DFT results

1. Ba3In2O6 (I4/mmm), F on O's site, site 4e at 0 0 0.3, in the growth that favours it most: r2SCAN with HSE06 band edges (remark: further charges may be stable) formation energy with Fermi level at valence band top (charge +1) -1.40 eV, formation energy with Fermi level at valence band top (charge 0) 0.69 eV
2. Ba₂ZrTiO₆ (Fm3̄m, no. 225), missing Ti atom (v_{Ti}), in the growth limit that most favours this defect: r2SCAN with HSE06 band edges (remark: further charges may be stable) formation energy with Fermi level at valence band top (charge +1) 5.46 eV, formation energy with Fermi level at valence band top (charge 0) 6.61 eV, formation energy with Fermi level at valence band top (charge -1) 8.25 eV, formation energy with Fermi level at valence band top (charge -4) 11.58 eV
3. CdInSbTe (R3m, no. 160), missing Cd atom (v_{Cd}), in the growth limit that most favours this defect: r2SCAN+rVV10 with HSE06 band edges (remark: further charges may be stable) formation energy with Fermi level at valence band top (charge -1) 1.71 eV, formation energy with Fermi level at valence band top (charge -2) 2.12 eV
4. AgInTeSe (Cc), Se vacancy, in the growth that favours it most: r2SCAN+rVV10 with HSE06 band edges formation energy with Fermi level at valence band top (charge +2) 1.57 eV, formation energy with Fermi level at valence band top (charge 0) 1.70 eV, formation energy with Fermi level at valence band top (charge -1) 2.37 eV, formation energy with Fermi level at valence band top (charge -2) 3.54 eV
5. MgZn₄O₅ (P3m1, no. 156), missing O atom (v_{O}), Wyckoff position 1b at (1/3, 2/3, 0.82), growth conditions that minimize the defect formation energy: r2SCAN with HSE06 band edges (remark: further charges may be stable) formation energy with Fermi level at valence band top (charge +2) -2.32 eV, formation energy with Fermi level at valence band top (charge +1) -0.56 eV, formation energy with Fermi level at valence band top (charge 0) 0.76 eV
6. Ba(PF₆)F (P1̄, no. 2), Y dopant on a Ba site (Y_{Ba}), in the growth limit that most favours this defect: r2SCAN with HSE06 band edges formation energy with Fermi level at valence band top (charge +1) -3.30 eV, formation energy with Fermi level at valence band top (charge 0) 2.82 eV, formation energy with Fermi level at valence band top (charge -1) 7.75 eV
7. Ag2W2O7 (P-1), C on O's site, site 2i at 0.3 0.9 0.8, in equilibrium with the phases into which the crystal would decompose: r2SCAN with HSE06 band edges formation energy with Fermi level at valence band top (charge +2) 7.07 eV, formation energy with Fermi level at valence band top (charge 0) 9.18 eV, formation energy with Fermi level at valence band top (charge -2) 12.99 eV
8. petedunnite (CaZnSi₂O₆), Co dopant on a Zn site (Co_{Zn}), in the growth limit that most favours this defect: r2SCAN with HSE06 band edges (remark: further charges may be stable) formation energy with Fermi level at valence band top (charge +1) -2.04 eV, formation energy with Fermi level at valence band top (charge 0) -0.02 eV, formation energy with Fermi level at valence band top (charge -1) 5.38 eV
9. inverse spinel Zn2SnO4 (Imma), Sn on Zn's site, site 4c at 0.25 0.25 0.25, in the growth that favours it most: r2SCAN with HSE06 band edges (remark: further charges may be stable) formation energy with Fermi level at valence band top (charge +2) -4.22 eV, formation energy with Fermi level at valence band top (charge +1) -1.51 eV
10. Y₃ScO₆ (Cmc2₁, no. 36), interstitial O (Oᵢ), in the growth limit that most favours this defect: r2SCAN with HSE06 band edges formation energy with Fermi level at valence band top (charge +1) 1.25 eV, formation energy with Fermi level at valence band top (charge 0) 2.24 eV, formation energy with Fermi level at valence band top (charge -1) 4.12 eV, formation energy with Fermi level at valence band top (charge -2) 6.04 eV
11. Cd2TeSe (P-4m2), Se vacancy, in the growth that favours it most: r2SCAN+rVV10 with HSE06 band edges (remark: further charges may be stable) formation energy with Fermi level at valence band top (charge +2) -0.16 eV, formation energy with Fermi level at valence band top (charge +1) 1.13 eV, formation energy with Fermi level at valence band top (charge 0) 1.51 eV
12. BaYCuTe₂Se (Cmcm, no. 63), Te-on-Se antisite (Te_{Se}), in the growth limit that most favours this defect: r2SCAN+rVV10 with HSE06 band edges formation energy with Fermi level at valence band top (charge 0) 0.08 eV
13. BaZn3Sn4O12 (Im-3), Cr on Sn's site, in the growth that favours it most: r2SCAN with HSE06 band edges formation energy with Fermi level at valence band top (charge +2) -1.42 eV, formation energy with Fermi level at valence band top (charge -1) 3.22 eV
14. Ga2GeO5 (Cmcm), Ga on Ge's site, in the growth that favours it most: r2SCAN with HSE06 band edges formation energy with Fermi level at valence band top (charge +2) -0.10 eV, formation energy with Fermi level at valence band top (charge +1) 0.70 eV, formation energy with Fermi level at valence band top (charge 0) 1.68 eV, formation energy with Fermi level at valence band top (charge -1) 3.05 eV
15. Y4C7 (P21/c), interstitial H, in the growth that favours it most: r2SCAN with HSE06 band edges formation energy with Fermi level at valence band top (charge +1) -0.24 eV, formation energy with Fermi level at valence band top (charge 0) 0.06 eV
16. YWN₃ (P2₁/m, no. 11), O dopant on a N site (O_{N}), 2e site (0.07, 0.25, 0.65), in equilibrium with the decomposition products of the host: r2SCAN with HSE06 band edges (remark: further charges may be stable) formation energy with Fermi level at valence band top (charge +1) -1.24 eV, formation energy with Fermi level at valence band top (charge 0) 0.93 eV, formation energy with Fermi level at valence band top (charge -1) 4.04 eV
17. Al₅C₃N (P6₃/mmc, no. 194), interstitial N (Nᵢ), in the growth limit that most favours this defect: r2SCAN with HSE06 band edges formation energy with Fermi level at valence band top (charge -1) 5.17 eV
18. Cu₂O₃ (Fdd2, no. 43), missing O atom (v_{O}), 16b position, fractional coordinates 0.02, 0.33, 0.12, equilibrated with the material's decomposition products: r2SCAN with HSE06 band edges (remark: further charges may be stable) formation energy with Fermi level at valence band top (charge +2) -2.01 eV, formation energy with Fermi level at valence band top (charge +1) -0.84 eV, formation energy with Fermi level at valence band top (charge 0) 0.69 eV
19. MgZnO₂ (P3m1, no. 156), Tm dopant on a Zn site (Tm_{Zn}), in the growth limit that most favours this defect: r2SCAN with HSE06 band edges formation energy with Fermi level at valence band top (charge +1) -1.73 eV, formation energy with Fermi level at valence band top (charge 0) 1.73 eV
20. GaAl₇N₈ (Cm, no. 8), missing N atom (v_{N}), 4b site (0.15, 0.25, 0.17), under growth conditions most favorable to the defect: r2SCAN with HSE06 band edges formation energy with Fermi level at valence band top (charge -3) 19.97 eV
21. Na₂PbI₄ (Cmmm, no. 65), Eu dopant on a Na site (Eu_{Na}), in the growth limit that most favours this defect: r2SCAN+rVV10 with HSE06 band edges formation energy with Fermi level at valence band top (charge +1) -1.52 eV, formation energy with Fermi level at valence band top (charge 0) 1.55 eV, formation energy with Fermi level at valence band top (charge -1) 4.33 eV, formation energy with Fermi level at valence band top (charge -2) 7.61 eV, formation energy with Fermi level at valence band top (charge -3) 11.29 eV, formation energy with Fermi level at valence band top (charge -4) 15.01 eV
22. Ba₃CdTa₂O₉ (P3̄m1, no. 164), missing Ta atom (v_{Ta}), in the growth limit that most favours this defect: r2SCAN with HSE06 band edges formation energy with Fermi level at valence band top (charge +1) 3.06 eV, formation energy with Fermi level at valence band top (charge 0) 3.97 eV, formation energy with Fermi level at valence band top (charge -1) 5.64 eV, formation energy with Fermi level at valence band top (charge -2) 8.34 eV, formation energy with Fermi level at valence band top (charge -3) 10.71 eV, formation energy with Fermi level at valence band top (charge -4) 13.19 eV
23. Cu₃PSe₄ (I4̄2m, no. 121), Cr dopant on a Cu site (Cr_{Cu}), 4d site at (0, 0.5, 0.25), at the chemical potential limit giving the lowest defect formation energy: r2SCAN with HSE06 band edges formation energy with Fermi level at valence band top (charge +2) 2.12 eV, formation energy with Fermi level at valence band top (charge +1) 1.40 eV, formation energy with Fermi level at valence band top (charge 0) 2.05 eV, formation energy with Fermi level at valence band top (charge -1) 3.36 eV, formation energy with Fermi level at valence band top (charge -2) 4.58 eV
24. chalcopyrite CdGeAs₂, missing Cd atom (v_{Cd}), in the growth limit that most favours this defect: r2SCAN+rVV10 with HSE06 band edges formation energy with Fermi level at valence band top (charge 0) 1.91 eV, formation energy with Fermi level at valence band top (charge -1) 1.93 eV, formation energy with Fermi level at valence band top (charge -2) 1.98 eV